DFT results

With optB88-vdW, we obtain for tetragonal HfTaC2 [P4/mmm, no. 123] a unit-cell volume of 47.00 Å³, a number of formula units Z of 1 and a volume per atom of 11.75 Å³.
Calculations on tetragonal LiLaRu2O6 [P4/mmm, no. 123] with SevenNet-l3i5 (machine-learned potential) yield a unit cell volume (10 atoms) of 123.2 Å³.
Calculations on orthorhombic GaAl2P3 [Immm, no. 71] with GFN1-xTB (tight binding) yield a unit cell volume of 212.1 Å³ and a number of atoms in the cell of 12.
With DFT (r2SCAN), we obtain for monoclinic MgB13H11 [C2/m, no. 12] a cell volume (Z = 4) of 1231 Å³ and a volume per atom of 12.31 Å³.
Calculations on ReO3-type tungsten(VI) oxide with rSCAN yield a volume of the conventional unit cell (Z = 1) of 54.80 Å³.
Calculations on orthorhombic TaVP [Pnma, no. 62] with DFT (r2SCAN) yield a volume of the unit cell (12 atoms) of 165.5 Å³ and a volume per atom of 13.79 Å³.
With DFT (r2SCAN), we obtain for orthorhombic Mg6Pd2Ga [Immm, no. 71] a unit-cell volume of 695.2 Å³, a number of formula units Z of 4 and a volume per atom of 19.31 Å³.
With DFT (r2SCAN), we obtain for trigonal Ca2Ga2Se2S3 [P-3m1, no. 164] a unit cell volume of 217.0 Å³, a number of formula units Z of 1 and a volume per atom of 24.11 Å³.
Calculations on triclinic AsPS4 [P-1, no. 2] with r²SCAN+rVV10 yield a unit-cell volume (72 atoms) of 1752 Å³ and a volume per atom of 24.34 Å³.
With PET-OMat-S (machine-learned potential), we obtain for orthorhombic Si7C [Pmm2, no. 25] a unit-cell volume (8 atoms) of 139.6 Å³.
Calculations on tetragonal YOI (yttrium oxyiodide) [P4/nmm, no. 129] with DFT (LDA) yield a unit-cell volume (6 atoms) of 133.7 Å³.
Calculations on tetragonal Nb5Ir4Zn [P4/mmm, no. 123] with DFT (r2SCAN) yield a conventional cell volume of 158.8 Å³, a number of formula units Z of 1 and a volume per atom of 15.88 Å³.
With DFT (r2SCAN), we obtain for orthorhombic Mn3CdZn2 [Cmmm, no. 65] (remark: doubtful) a cell volume V (12 atoms) of 187.2 Å³.
With HSE12s, we obtain for NiCu6 [P-1] a volume of the unit cell (7 atoms) of 82.77 Å³.
Calculations on tetragonal InSbSe2 [P4/mmm, no. 123] with MACE-MPA-0 (machine-learned potential) yield a cell volume V (4 atoms) of 105.5 Å³.
With SevenNet-l3i5 (machine-learned potential), we obtain for monoclinic Li3MgPd4Zn4 [Cm, no. 8] a unit cell volume (Z = 2) of 350.8 Å³.
Calculations on hexagonal Zr3Cu4Ge2 [P-62m, no. 189] with hybrid DFT (HSE06) yield a unit cell volume (Z = 1) of 143.6 Å³ and a volume per atom of 15.95 Å³.
Calculations on scheelite-type NaO4I with PET-OMat-S (machine-learned potential) yield a volume of the conventional unit cell of 358.7 Å³ and a number of atoms in the cell of 24.
With DFT-PBE, we obtain for monoclinic Li2FeCrO4 [P2/c, no. 13] a volume of the conventional unit cell (Z = 2) of 139.7 Å³.
Calculations on rhombohedral ordered Ge0.25Si0.75 [R-3, no. 148] with PET-OMAD-S (machine-learned potential) yield a cell volume V (hexagonal axes) of 446.3 Å³, a number of atoms in the cell of 24 and a volume per atom of 18.60 Å³.
With optB88-vdW, we obtain for cubic Rh (rhodium metal) [Fm-3m, no. 225] a volume of the unit cell (4 atoms) of 57.03 Å³.
With DFT (r2SCAN), we obtain for orthorhombic Ag2Te3O8 [P212121, no. 19] a unit cell volume of 773.8 Å³ and a number of atoms in the cell of 52.
Calculations on rhombohedral MnBiSbTe4 [R3m, no. 160] with PBE+D3(BJ) yield a unit cell volume (hexagonal axes, 21 atoms) of 625.1 Å³.
With DFT (r2SCAN), we obtain for trigonal Ru3RhCo6 [P3m1, no. 156] (remark: doubtful) a cell volume V of 120.4 Å³ and a number of formula units Z of 1.